Computed values

Formula & Symmetry & Case & Functional & Remark & Result \\
\hline
GexZn1−xTe (x = 0.867) & R3m, no. 160 & random solid solution & HSE06 & - & band gap from the valence band maximum to the conduction band edge near k = (0.37, 0, 0.44) 1.17 eV; energy gap to the conduction band edge at the zone-boundary point k = (0, 0, 1.5) 1.33 eV; band gap from the valence band maximum to the conduction band edge near k = (0, 0, 1.2) 1.56 eV \\
MgxZn1−xSiP2 (x = 0.125) & I-42d, no. 122 & random solid solution & HSE06 & - & band gap from the valence band maximum to the conduction band edge near k = (0.1, 0, 1) 2.14 eV \\
Hf0.625Zr0.375O2 & Pbca & random alloy & HSE06 & - & band gap from the valence band maximum to the conduction band edge near k = (0.37, 0, 0) 5.66 eV \\
GexCd1−xSe (x = 0.875) & Pnma, no. 62 & random solid solution & HSE06 & The cell didn't keep the structure that is given, since its atoms moved up to 1.0 Å from their sites, the atoms of one kind of site moved 0.71 Å together and it was strained by 10%, so its values are those of a distorted form & band gap from the valence band maximum to the conduction band edge near k = (0, 0.38, 0) 1.71 eV \\
BaxCa1−xWO4 (x = 0.5) & C2/c, no. 15 & random solid solution & HSE06 & - & energy gap to the conduction band edge at the zone-boundary point k = (0, 0, 1) 6.11 eV; band gap from the valence band maximum to the conduction band edge near k = (0.4, 0.37, 1) 6.19 eV; band gap from the valence band maximum to the conduction band edge near k = (0.3, 0.06, 1) 6.27 eV \\
CuAl(Te1−xSex)2 (x = 0.25) & I-42d, no. 122 & random solid solution & HSE06 & - & band gap from the valence band maximum to the conduction band edge near k = (0.06, 0, 1) 2.38 eV; energy gap to the conduction band edge at the zone-boundary point k = (0.5, 0.5, 0) 2.52 eV \\
Si1−xCx (x = 0.031) & Fd-3m, no. 227 & random solid solution & HSE06 & - & band gap from the valence band maximum to the conduction band edge near k = (0.72, 0, 0) 1.19 eV \\
Zr0.741Te0.259Se2 & P-3m1 & random alloy & HSE06 & - & band gap from the valence band maximum to the conduction band edge near k = (0, 0.19, 0.09) 2.03 eV; band gap from the valence band maximum to the conduction band edge near k = (0.07, 0, 0.36) 2.03 eV; band gap from the valence band maximum to the conduction band edge near k = (0.18, 0, 0.2) 2.05 eV; Ec(A) − E_VBM 2.06 eV \\
Cu2Zn0.5Mg0.5SiS4 & Pmn21, no. 31 & random solid solution & HSE06 & - & band gap from the valence band maximum to the conduction band edge near k = (0, 0, 0.4) 3.12 eV; band gap from the valence band maximum to the conduction band edge near k = (0, 0, 0.22) 3.23 eV \\
Sr0.75Ca0.25WO4 & I41/a & random alloy & HSE06 & - & band gap from the valence band maximum to the conduction band edge near k = (0.36, 0.54, 0) 6.22 eV \\
Bi3.571Sb0.429GeTe7 & P-3m1, no. 164 & random solid solution & HSE06 & - & L-valley energy gap measured from the VBM 1.10 eV; band gap from the valence band maximum to the conduction band edge near k = (0.34, 0, 0.32) 1.15 eV; band gap from the valence band maximum to the conduction band edge near k = (0, 0.15, 0.13) 1.20 eV \\
ZnxMg1−xGeP2 (x = 0.5) & I-42d, no. 122 & random solid solution & HSE06 & - & energy gap to the conduction band edge at the zone-boundary point k = (0.5, 0.5, 0) 2.20 eV \\
Zr0.9Hf0.1O2 & P21/c & random alloy & HSE06 & - & band gap from the valence band maximum to the conduction band edge near k = (0.45, 0, 0.14) 5.24 eV \\
MgSi(P1−xAsx)2 (x = 0.75) & I-42d, no. 122 & random solid solution & HSE06 & - & band gap from the valence band maximum to the conduction band edge near k = (0.1, 0, 1) 2.19 eV \\